Calculated properties

We ran r²SCAN on CaPdAlSi2 (calcium palladium aluminum silicide) [I-4m2] and found that its unscreened plasma energy of free electrons is 4.57 eV, its least unscreened plasma energy over polarisations is 4.01 eV, its lowest plasmon is 16.05 eV, its sunlight absorbed by an opaque piece is 51 %, its daylight through a 10 nm film is 29 % and its width of hyperbolic range is 0.00 eV.
We ran r2SCAN+U on Cs3PuF7 [Cm] and found that its energy of formation is -3.4 eV/atom.
We ran r²SCAN on D022 Ni3Mo and found that its shear modulus is 102 GPa, its Young's modulus is 270 GPa, its Poisson ratio is 0.32, its density is 9.77 g/cm³, its hydrostatic bulk modulus is 256 GPa and its universal anisotropy index is 0.70.
We ran r²SCAN on amorphous Ge18Se29Te27S26 (remark: a learned potential made the glass) and found that its static dielectric constant is 11.147.
When Y3Cu2Ag4 intermetallic [C2/m] is calculated with r²SCAN, the states at the Fermi level is 0.67 per eV per atom.
We ran r2SCAN+rVV10 shifted to the HSE06 gap on InHgBF4 [C2/m] and found that its calculated onset above band gap is 1.18 eV, its onset of direct absorption at 10 per μm is 2.35 eV, its direct absorption at 589 nm is 0.85 per μm and its efficiency of an ideal solar cell 0.5 μm thick by direct absorption is 11.5 %.
We ran r²SCAN on In3AgCu2Y2Ca [Amm2] and found that its bulk modulus is 71 GPa.
We ran HSE on a neutral Mn-on-Sb antisite in LiMnSb [P4/nmm] (24-atom cell, from the pure elements) (remark: doubtful: it includes the strain energy of another functional's geometry) and found that its defect formation energy is 4.6 eV.
When Cu2Te2Se5 [C2/m] is calculated with r2SCAN+rVV10, the nearest neighbours (Cu–Se) is 2.31 Å and the nearest neighbours (Te–Se) is 2.55 Å.
When CrBiTeO6 [P-31c] is calculated with r2SCAN+U, the mean electron mass is 0.87 m_e.
We ran r2SCAN+rVV10 on La5GeTe4 [I4/m] and found that its states at the Fermi level is 0.53 per eV per atom.
When Ca3Au9In2 intermetallic [Immm] is calculated with r²SCAN, the permittivity at 633 nm (ε1) is -14 and the permittivity at 633 nm (ε2) is 13.
When RaZn2P2 (radium zinc phosphide) [P-3m1] is calculated with r²SCAN, the calculated band gap is 0.9 eV.
When LiAt [P6_3mc] is calculated with r2SCAN+rVV10, the calculated least direct gap is 3.75 eV.
We ran r2SCAN+rVV10 on R-3m RbSmSe2(10-14) on F-43m ZnTe(110) and found that its work of separation is 0.414 J/m², its shortest distance across is 2.51 Å and its interface dipole is -1.02 eV.
When Li2LaCeS4 (lithium lanthanum cerium sulfide) [P2/m] is calculated with r²SCAN, the electrons per atom (filled shells, La 5d) is 1.8, the electrons per atom (filled shells, La 4f) is 0.2, the band centre from the valence band top (filled shells, La 4f) is -2.63 eV, the electrons per atom (filled shells, Ce 5d) is 1.7, the electrons per atom (filled shells, Ce 4f) is 1.2 and the band centre from the valence band top (filled shells, Ce 4f) is -0.34 eV.
When rhombohedral perovskite TiHgO3 [R3c] is calculated with r²SCAN, the energy of formation is -2.1 eV/atom.
When a (010) slab of LaRhSi2 (lanthanum rhodium silicide) [P2_1/m] (8.2 Å film) is calculated with PBEsol+DMFT, the largest lasting moment of a d shell in the paramagnet is 0.076 μB, the largest instantaneous moment of a d shell is 1.178 μB and the mass enhancement of the quasiparticles is 1.032.
When Mg3MnNi8 [R3m] is calculated with r²SCAN, the plasma frequency is 4.09 eV, the rms Fermi velocity is 3.25 ×10⁵ m/s, the resistivity times mean free path is 12.3 ×10⁻¹⁶ Ω m², the lowest plasma frequency is 3.91 eV, the highest plasma frequency is 4.18 eV and the resistivity times mean free path along best axis is 11.7 ×10⁻¹⁶ Ω m².
When the cubic Si(110)/cubic CuBr(110) interface is calculated with r2SCAN+rVV10 with dielectric-dependent hybrid r2SCAN band edges (remark: this method missed its lab check), the valence offset (film less substrate) is 0.43 eV and the conduction offset (film less substrate) is -1.13 eV.
We ran r2SCAN+U on SrCr2PaO8 (strontium chromium protactinium oxide) [I-4m2] and found that its field gradient Vzz (Sr) is 2.96 ×10²¹ V/m², its field gradient's asymmetry (Sr) is 0.00, its quadrupole coupling size (Sr) is 21.8 MHz and its highest NQR line (Sr) is 3.64 MHz.
When a H(i) center in RuAsSe [P2_1] (in the growth that favours it most) is calculated with r2SCAN with HSE06 band edges, the formation energy with Fermi level at valence band top (charge +1) is 0.56 eV and the formation energy with Fermi level at valence band top (charge 0) is 2.20 eV.
We ran r²SCAN on a (120) slab of ordered Hg0.25Zn0.75Te [Pmn2_1] and found that its surface energy is 0.2 J/m2.
We ran r²SCAN on Ag2Au3 intermetallic [I4/mmm] and found that its calculated band gap is 0.0 eV.
We ran PET-OMAD-S (machine-learned potential) on HfIr2In intermetallic [I4/mmm] and found that its lowest optical phonon at the zone centre (negative if imaginary) is 118.5 cm⁻¹.
We ran r2SCAN+rVV10 on K3LaAc2S6 (potassium lanthanum actinium sulfide) [C2/m] and found that its energy above hull is 3 meV/atom, its cohesive energy is 4.95 eV/atom, its density is 4.16 g/cm³ and its formation energy with spin-orbit coupling is -2.193 eV/atom.
We ran r²SCAN on CaRhSn intermetallic [P4/nmm] (remark: metallic, and in good metals electrons carry most of the heat) and found that its bulk over shear modulus is 2.00, its longitudinal sound speed is 4.16 km/s, its transverse sound speed is 2.28 km/s, its mean sound speed is 2.54 km/s, its Debye temperature is 265 K and its minimum lattice thermal conductivity is 0.60 W/(m K).
When ScAlSe3 (scandium aluminum selenide) [Pnma] is calculated with evGW0 from r2SCAN, the least direct gap by evGW0 is 3.69 eV.
We ran r²SCAN on Ba2ZnGa2 [C2/m] and found that its nearest neighbours (Ga–Ga) is 2.46 Å, its nearest neighbours (Zn–Ga) is 2.63 Å, its nearest neighbours (Ba–Zn) is 3.32 Å and its nearest neighbours (Ba–Ga) is 3.34 Å.
We ran r²SCAN on CdBeSe2 (cadmium beryllium selenide) [I-42d] (at 600 K) and found that its lattice thermal conductivity is 3.2 W/(m K), its isotopically pure lattice thermal conductivity is 3.2 W/(m K), its lattice thermal conductivity in 100 nm grains is 1.8 W/(m K), its lattice thermal diffusivity is 1.8 mm²/s, its isochoric heat capacity is 1.81 MJ/(m³ K) and its heat capacity weighted anharmonic linewidth percent of frequency is 2.3.
We ran PBE+D3 on CuBiOSe [P4/nmm] and found that its elastic constant C33 is 100 GPa, its elastic constant C44 is 35.6 GPa and its elastic constant C66 is 45.8 GPa.
When InScSeS [R3m] is calculated with r²SCAN, the energy of formation is -1.4 eV/atom.